Within r²SCAN+rVV10, rhombohedral BaTiO3(11-20) covered by rhombohedral AlF3(10-14) is found to have an interface separation energy of 1.71 J/m2, a minimum atom–atom distance between film and substrate of 1.83 angstrom and an interfacial dipole of 4.31 eV.